Within r2SCAN meta-GGA, Pt2Au (space group C2/c) is found to have a cell volume V of 191.8 Å³ and a number of atoms in the cell of 12.